DFT results

DFT (r2SCAN) predicts that orthorhombic BCoW (Pnma, no. 62) has a unit cell volume of 120.8 Å³ and a number of formula units Z of 4.